Calculated properties

At the DFT-PBEsol level, Br4 Cs5 H1 (space group C2/m, monoclinic) shows a mean electronic relative permittivity of 2.744 and a long-wavelength refractive index (mean over directions) of 1.656.
According to DFT-r2SCAN, Ca2 O6 Pb1 Sn1 (space group P2$_{1}$/c, monoclinic) has a mean electronic relative permittivity of 4.640 and a long-wavelength refractive index (mean over directions) of 2.154.
According to DFT-r2SCAN, Cu3 K2 P2 Rb1 (space group R$\bar{3}$m, rhombohedral) has a mean electronic relative permittivity of 6.667 and a long-wavelength refractive index (mean over directions) of 2.582.
According to GAM, Bi1 S1 Sb1 Se2 (space group Cm, monoclinic) (remark: doubtful) has a mean electronic relative permittivity of 15.99 and a long-wavelength refractive index (mean over directions) of 3.999.
According to DFT-PBEsol, ordered Mg$_{0.25}$Cd$_{0.5}$Zn$_{0.25}$Te (space group R3m, rhombohedral) (remark: doubtful) has a mean electronic relative permittivity of 8.030 and a long-wavelength refractive index (mean over directions) of 2.834.
At the DFT-PBEsol level, In1 Nb1 Rb1 Te4 Tl1 (space group I222, orthorhombic) (remark: doubtful) shows a mean electronic relative permittivity of 10.37 and a long-wavelength refractive index (mean over directions) of 3.220.
At the LDA+U level, Cd1 Cu1 K1 S2 (space group Cmme, orthorhombic) shows a mean electronic relative permittivity of 5.249 and a long-wavelength refractive index (mean over directions) of 2.291.
At the DFT-PBEsol level, Mg2ZnS2Se (space group Cmc21) shows a mean electronic relative permittivity of 4.955 and a long-wavelength refractive index (mean over directions) of 2.226.
At the DFT-PBEsol level, ordered Mg$_{0.25}$Hg$_{0.25}$Zn$_{0.5}$S (space group P$\bar{4}$m2, tetragonal) (remark: doubtful) shows a mean electronic relative permittivity of 6.313 and a long-wavelength refractive index (mean over directions) of 2.513.
At the DFT-PBEsol level, Cd1 H6 Mg1 Sr1 (space group P312, trigonal) shows a mean electronic relative permittivity of 4.584, a long-wavelength refractive index (mean over directions) of 2.141 and a birefringence (extraordinary less ordinary index) of -0.137.
According to DFT-PBEsol, RbNa2CuO2 (space group I4/mmm) (on the lattice of CsNa2CuO2) has a mean electronic relative permittivity of 3.558, a long-wavelength refractive index (mean over directions) of 1.886, a birefringence (extraordinary less ordinary index) of 0.039 and a lowest optical phonon at the zone centre (negative if imaginary) of -25.92 cm⁻¹.
According to DFT-r2SCAN, ordered ZnGeP$_{1.5}$Sb$_{0.5}$ (space group C2, monoclinic) (remark: doubtful) has a mean electronic relative permittivity of 12.51 and a long-wavelength refractive index (mean over directions) of 3.537.
According to GAM, Br6 In1 Na1 Sr2 (space group R3, rhombohedral) has a mean electronic relative permittivity of 3.222, a long-wavelength refractive index (mean over directions) of 1.795 and a birefringence (extraordinary less ordinary index) of -0.026.
According to DFT-r2SCAN, ordered Ga$_{0.75}$Al$_{0.25}$P$_{0.5}$As$_{0.5}$ (space group P3m1, trigonal) (+2.4% axial strain in the [1$\bar{1}$00] direction) (remark: doubtful) has a mean electronic relative permittivity of 9.589 and a long-wavelength refractive index (mean over directions) of 3.097.
According to DFT-r2SCAN, Cl3 Cs2 I1 Sn1 (space group I4mm, tetragonal) (remark: doubtful: two programs disagree under PBEsol) has a mean electronic relative permittivity of 3.602 and a long-wavelength refractive index (mean over directions) of 1.898.
According to DFT-PBEsol, Ba1 F6 Si1 (space group Fm$\bar{3}$m, cubic) has a mean electronic relative permittivity of 1.824, a long-wavelength refractive index (mean over directions) of 1.351, a birefringence (extraordinary less ordinary index) of 0.000 and a lowest optical phonon at the zone centre (negative if imaginary) of -28.62 cm⁻¹.